Computed values

Within r2SCAN+rVV10, Al1 Ga1 Sr2 Te5 (Cmc2_1) is found to have a Ga 4s electron count per atom (filled states) of 1.1, a Ga 4s-band center vs. VBM (occupied states) of -6.96 eV, a Ga 4p electron count per atom (filled states) of 1.9, an Al 3p electron count per atom (filled states) of 1.8, a Te 5s electron count per atom (filled states) of 1.7 and a Te 5s-band center vs. VBM (occupied states) of -10.69 eV.